Calculations on CaPtAl4 [Cmcm] with r²SCAN yield an interband ε2 (3 eV) of 16 and an interband ε2 (5 eV) of 5.8. With GGA-PBEsol, we obtain for WFeNi6 [P4/mmm] a volume of 11 Å³ per atom. Calculations on the (100) facet of Au4InSnSb2 [I4/mmm] (11.3 Å film) with r²SCAN yield a surface energy of 0.4 J/m². With r2SCAN+U, we obtain for MgMnInO4 [P4122] a mean electron effective mass of 1.70 electron masses. Calculations on Hf3Pd4Si4 [Immm] with the Boltzmann equation for a metal (on r2SCAN's electron-phonon coupling, with PBEsol's spin-orbit correction) yield a mean free path of electrons at 300 K in r2SCAN, with any correction for spin-orbit coupling of 14.4 nm, a phonon-limited resistivity at 300 K of 52.90 μΩ cm, a resistivity at 300 K of a square wire 8 nm wide in r2SCAN, with any correction for spin-orbit coupling of 74.4 μΩ cm, a Drude lifetime of the electrons at 300 K in r2SCAN, with any correction for spin-orbit coupling of 29.2 fs, a ratio of the highest to the lowest resistivity by direction in r2SCAN, with any correction for spin-orbit coupling of 3.29 and a phonon-limited resistivity at 300 K along the best direction in r2SCAN, with any correction for spin-orbit coupling of 34.70 μΩ cm. With r2SCAN+rVV10, we obtain for HfN(100) [Fm-3m]/Cu2CdSnTe4(001) [I-42m] (remark: this method failed a lab check: work of separation) a work of separation of 1.52 J/m². Calculations on Ba6AsP3 [R3] with r2SCAN and r2SCAN+rVV10 yield a static dielectric constant of 14. Calculations on LiNbO3-type MnTiO3 with r2SCAN+U yield a bulk over shear modulus of 2.28, a longitudinal sound speed of 7.66 km/s, a transverse sound speed of 4.03 km/s, a mean sound speed of 4.51 km/s, a Debye temperature of 608 K and a minimum lattice thermal conductivity of 1.8 W/(m K).